First-principles data

* Cd2V2O7 (space group C2/m), gap: HSE06, wavelength: 193, period: 100, width: 30, height: 150: Meep, on r2SCAN with the gap of HSE06 WGP extinction ratio at 193 nm 23.0 dB, wire grid polarizer transmission (193 nm) 35 %
* BaY<sub>2</sub>ReIrH<sub>12</sub> (space group No. 160): Meep, on r2SCAN with the gap of HSE06 WGP extinction ratio at 193 nm 37.3 dB, wire grid polarizer transmission (193 nm) 21 %
* LuMn<sub>4</sub>Al<sub>8</sub> (space group No. 139): Meep, on r2SCAN WGP extinction ratio at 193 nm 17.7 dB, wire grid polarizer transmission (193 nm) 34 %
* PtCdBi (space group F-43m), gap: HSE06, wavelength: 193, period: 100, width: 30, height: 150: Meep, on r2SCAN WGP extinction ratio at 193 nm 12.4 dB, wire grid polarizer transmission (193 nm) 27 %